DFT results

Calculations on ZrIr2Zn in Fm-3m with SOGGA yield a conventional cell volume (Z = 4) of 244.3 Å³ and a volume per atom of 15.27 Å³.
With BLYP, we obtain for L12 FePt3 in Pm-3m a volume of the unit cell of 63.04 Å³ and a number of formula units Z of 1.